{"compound": "RhGe2", "space_group": "I4/mcm", "method": "r2SCAN", "bare intraband plasma frequency ħω_p [eV]": 5.59, "minimum principal-axis bare plasma energy ħω_p,min [eV]": 4.85, "lowest plasmon frequency [eV]": 18.57, "localised surface plasmon Q factor (−ε1/ε2) for 633 nm light": 0.08, "total solar absorptance of an opaque surface [%]": 42, "visible light transmittance of a 10 nm film [%]": 24}
{"compound": "LaPtAuAl₅", "space_group": "Imm2, orthorhombic", "method": "r2SCAN", "bare intraband plasma frequency ħω_p [eV]": 4.60, "minimum principal-axis bare plasma energy ħω_p,min [eV]": 4.18, "lowest plasmon frequency [eV]": 14.64, "total solar absorptance of an opaque surface [%]": 41, "visible light transmittance of a 10 nm film [%]": 16, "width of the energy range where the principal components of Re ε differ in sign [eV]": 0.00}
{"compound": "La₂MgZn₄Ge₃", "space_group": "P-4m2, tetragonal", "method": "r2SCAN", "bare intraband plasma frequency ħω_p [eV]": 2.95, "minimum principal-axis bare plasma energy ħω_p,min [eV]": 2.61, "lowest plasmon frequency [eV]": 13.61, "total solar absorptance of an opaque surface [%]": 44, "visible light transmittance of a 10 nm film [%]": 19, "width of the energy range where the principal components of Re ε differ in sign [eV]": 0.00}
{"compound": "La₂RuSi₃", "space_group": "Fmmm, orthorhombic", "method": "r2SCAN", "bare intraband plasma frequency ħω_p [eV]": 2.51, "minimum principal-axis bare plasma energy ħω_p,min [eV]": 2.31, "lowest plasmon frequency [eV]": 13.85, "total solar absorptance of an opaque surface [%]": 49, "visible light transmittance of a 10 nm film [%]": 28, "width of the energy range where the principal components of Re ε differ in sign [eV]": 0.00}
{"compound": "SrPd₉As₂", "space_group": "I4₁/amd, tetragonal", "method": "r2SCAN", "bare intraband plasma frequency ħω_p [eV]": 3.06, "minimum principal-axis bare plasma energy ħω_p,min [eV]": 2.32, "localised surface plasmon Q factor (−ε1/ε2) for 633 nm light": 0.28, "total solar absorptance of an opaque surface [%]": 36, "visible light transmittance of a 10 nm film [%]": 22, "width of the energy range where the principal components of Re ε differ in sign [eV]": 0.00}
{"compound": "Ba₂Pd₆SbAs", "space_group": "R-3m, rhombohedral", "method": "r2SCAN", "bare intraband plasma frequency ħω_p [eV]": 2.75, "minimum principal-axis bare plasma energy ħω_p,min [eV]": 2.13, "lowest plasmon frequency [eV]": 10.12, "total solar absorptance of an opaque surface [%]": 52, "visible light transmittance of a 10 nm film [%]": 30, "width of the energy range where the principal components of Re ε differ in sign [eV]": 0.00}
{"compound": "Mg₂Rh₄Zn₃", "space_group": "C2/m, monoclinic", "method": "r2SCAN", "bare intraband plasma frequency ħω_p [eV]": 4.11, "minimum principal-axis bare plasma energy ħω_p,min [eV]": 3.56, "lowest plasmon frequency [eV]": 14.88, "localised surface plasmon Q factor (−ε1/ε2) for 633 nm light": 0.50, "total solar absorptance of an opaque surface [%]": 37, "visible light transmittance of a 10 nm film [%]": 28}
{"compound": "NdAg₂Si₂", "space_group": "I4/mmm, tetragonal", "method": "r2SCAN", "bare intraband plasma frequency ħω_p [eV]": 4.49, "minimum principal-axis bare plasma energy ħω_p,min [eV]": 4.31, "lowest plasmon frequency [eV]": 14.47, "total solar absorptance of an opaque surface [%]": 47, "visible light transmittance of a 10 nm film [%]": 31, "width of the energy range where the principal components of Re ε differ in sign [eV]": 0.00}
{"compound": "La₂MgRh₃Sb₄", "space_group": "P-4m2, tetragonal", "method": "r2SCAN", "bare intraband plasma frequency ħω_p [eV]": 3.68, "minimum principal-axis bare plasma energy ħω_p,min [eV]": 2.41, "lowest plasmon frequency [eV]": 14.84, "total solar absorptance of an opaque surface [%]": 50, "visible light transmittance of a 10 nm film [%]": 33, "width of the energy range where the principal components of Re ε differ in sign [eV]": 0.00}
{"compound": "Y2PdCu3", "space_group": "Pmm2", "method": "r2SCAN", "bare intraband plasma frequency ħω_p [eV]": 4.88, "minimum principal-axis bare plasma energy ħω_p,min [eV]": 3.95, "lowest plasmon frequency [eV]": 11.99, "localised surface plasmon Q factor (−ε1/ε2) for 633 nm light": 1.1, "total solar absorptance of an opaque surface [%]": 34, "visible light transmittance of a 10 nm film [%]": 42}
{"compound": "Y4AuZn3", "space_group": "P4/mmm", "method": "r2SCAN", "bare intraband plasma frequency ħω_p [eV]": 3.74, "minimum principal-axis bare plasma energy ħω_p,min [eV]": 3.20, "lowest plasmon frequency [eV]": 12.58, "localised surface plasmon Q factor (−ε1/ε2) for 633 nm light": 0.04, "total solar absorptance of an opaque surface [%]": 46, "visible light transmittance of a 10 nm film [%]": 31}